r²SCAN predicts that EuFN3 in Cmcm has a cell volume (Z = 4) of 324.6 Å³.